Simulation summary

RPA+ on r2SCAN's orbitals gives Al hopping between interstitial positions in ZnS (zinc-blende, charge state +3) (remark: In r2SCAN a form with the displaced host atom further from the guest, or the host further rearranged, lies up to 0.3 eV below the lowest compact form; this method missed its lab check) an energy barrier for migration in three dimensions of 1.82 eV.
SCAN predicts that cubic CeAl2 (Fd-3m) has a Ce spin magnetic moment ms of 1.02 μ_B. In the lab, it shows an ordered moment of 0.8 μB (for Ce, approximate amplitude of sinusoidally modulated moment (spin density wave)).